MACE-MPA-0 (machine-learned potential) predicts that CuGeBi2 in I-42d has an elastic tensor component C44 of 4.59 GPa, a Poisson's ratio (Voigt–Reuss–Hill average) of 0.448, an aggregate compressional wave velocity V_P of 2.571 km s⁻¹, an aggregate shear-wave velocity V_S of 0.792 km s⁻¹ and an elastic Debye temperature θ_D of 86.07 K.

PET-OMat-S (machine-learned potential) gives Hg4Zn4Se7Te in P3m1 an elastic tensor component C44 of 14.83 GPa, a Poisson's ratio (Voigt–Reuss–Hill average) of 0.335, an aggregate compressional wave velocity V_P of 3.218 km s⁻¹, an aggregate shear-wave velocity V_S of 1.604 km s⁻¹ and an elastic Debye temperature θ_D of 176.9 K.

SevenNet-0 (machine-learned potential) gives RuCoNi in P3m1 an elastic tensor component C44 of 40.01 GPa, a Poisson's ratio (Voigt–Reuss–Hill average) of 0.401, an aggregate compressional wave velocity V_P of 5.674 km s⁻¹, an aggregate shear-wave velocity V_S of 2.309 km s⁻¹ and an elastic Debye temperature θ_D of 338.5 K.

MACE-MPA-0 (machine-learned potential) gives Ti6RuGa2 in P-62m an elastic tensor component C44 of 60.05 GPa, a Poisson's ratio (Voigt–Reuss–Hill average) of 0.341, an aggregate compressional wave velocity V_P of 5.353 km s⁻¹, an aggregate shear-wave velocity V_S of 2.630 km s⁻¹ and an elastic Debye temperature θ_D of 347.6 K.

DFT (LDA) gives nickel digermanide in Fm-3m, no. 225 an elastic tensor component C44 of 33.11 GPa, a Poisson's ratio (Voigt–Reuss–Hill average) of 0.376, an aggregate compressional wave velocity V_P of 4.781 km s⁻¹, an aggregate shear-wave velocity V_S of 2.129 km s⁻¹ and an elastic Debye temperature θ_D of 290.5 K.

PET-MAD-S 1.6 (machine-learned potential) predicts that ZnTiBr6 in R-3, no. 148 has an elastic tensor component C44 of 14.03 GPa, a Poisson's ratio (Voigt–Reuss–Hill average) of 0.269, an aggregate compressional wave velocity V_P of 3.208 km s⁻¹, an aggregate shear-wave velocity V_S of 1.803 km s⁻¹ and an elastic Debye temperature θ_D of 200.5 K.

SevenNet-0 (machine-learned potential) gives NbCo2Pt in P4/mmm an elastic tensor component C44 of 43.11 GPa, a Poisson's ratio (Voigt–Reuss–Hill average) of 0.378, an aggregate compressional wave velocity V_P of 4.628 km s⁻¹, an aggregate shear-wave velocity V_S of 2.053 km s⁻¹ and an elastic Debye temperature θ_D of 288.9 K.